Simulation summary

We ran r²SCAN on the (210) surface of LiIn3 [Pnma] and found that its surface energy per unit area is 0.3 J m-2. We ran r²SCAN on the (10-10) surface of ZrOs2 [P63/mmc] and found that its surface energy per unit area is 2.9 J m-2.